Simulation summary

r2SCAN+rVV10 run on Se₇SnTh₃ (space group Pm, monoclinic) finished: unit cell volume = 311.1 Å³, number of atoms in the cell = 11, volume per atom = 28.28 Å³
PET-MAD-S 1.6 (machine-learned potential) run on Ga₃GeLa₂ (space group Pmm2, orthorhombic) finished: unit cell volume (6 atoms) = 140.7 Å³
r2SCANh run on F₂KNO (space group Pnma, orthorhombic) finished: unit cell volume (Z = 4) = 311.8 Å³
SevenNet-0 (machine-learned potential) run on Bi₂Na₃ (space group C2/c, monoclinic) finished: unit cell volume = 636.8 Å³, number of atoms in the cell = 20
LDA+U run on STeZn₂ (space group P4̄m2, tetragonal) finished: unit cell volume = 87.44 Å³, number of atoms in the cell = 4
r2SCAN+rVV10 run on MnPb₄Rh₂ (space group P4/mmm, tetragonal) (remark: not the ground state) finished: unit cell volume (Z = 1) = 150.3 Å³, volume per atom = 21.47 Å³
r2SCAN meta-GGA run on AuFeRh (space group P4/nmm, tetragonal) (remark: doubtful: it relaxed to a cell whose proportions differ from the given one's by over 8%) finished: unit cell volume (Z = 2) = 89.43 Å³
r2SCAN+U run on Cu₆MnO₃₂PbW₈ (space group P1, triclinic) finished: unit cell volume (48 atoms) = 549.6 Å³
r2SCAN meta-GGA run on AuIrS2 (space group R-3m) finished: unit cell volume (hexagonal axes) = 230.6 Å³, number of atoms in the cell = 12
DFT (PBEsol) run on AsB₂N (space group P4̄m2, tetragonal) finished: unit cell volume (4 atoms) = 37.64 Å³
r2SCAN-L run on AlN₈ScY₆ (space group P2/m, monoclinic) finished: unit cell volume = 214.6 Å³, number of atoms in the cell = 16
PBE+D3(BJ) run on MoS₈V₂W (space group P3m1, trigonal) finished: unit cell volume (12 atoms) = 203.2 Å³
BEEF-vdW run on HgPb₃S₂Se₂ (space group Pmm2, orthorhombic) finished: unit cell volume = 232.3 Å³, number of atoms in the cell = 8
r2SCAN meta-GGA run on α-lithium nitride finished: unit cell volume = 43.52 Å³, number of formula units Z = 1
PET-OMAD-S (machine-learned potential) run on Ti (space group Fm-3m) finished: unit cell volume = 66.66 Å³, number of atoms in the cell = 4
DFT (PBE) run on Ba2FeSnO6 (space group P4/mmm) finished: unit cell volume = 137.9 Å³, number of formula units Z = 1, volume per atom = 13.79 Å³
r2SCAN meta-GGA run on AgCu₃ (space group P6̄m2, hexagonal) finished: unit cell volume (Z = 1) = 52.39 Å³, volume per atom = 13.10 Å³
r2SCAN+rVV10 run on AuMn₂Zn (space group I4̄m2, tetragonal) (remark: not the ground state) finished: unit cell volume (Z = 2) = 121.2 Å³, volume per atom = 15.15 Å³
r2SCAN meta-GGA run on Na4Cu2S3 (space group C2/m) finished: unit cell volume (Z = 2) = 435.8 Å³
HISS+SOC run on Ag₂AuF₆Na₃ (space group C2/m, monoclinic) finished: unit cell volume = 378.2 Å³, number of atoms in the cell = 24
MACE-MPA-0 (machine-learned potential) run on Fe₅Ni₂ (space group C2/m, monoclinic) finished: unit cell volume = 164.3 Å³, number of atoms in the cell = 14, volume per atom = 11.74 Å³
r2SCAN+rVV10 run on Hf₂S₆U (space group C2/m, monoclinic) finished: unit cell volume = 436.1 Å³, number of formula units Z = 2
PET-OMat-S (machine-learned potential) run on CdAgGaSe2S (space group P1) finished: unit cell volume (Z = 2) = 311.3 Å³
r2SCAN meta-GGA run on CdCuZr (space group Cmcm, orthorhombic) finished: unit cell volume (Z = 4) = 220.2 Å³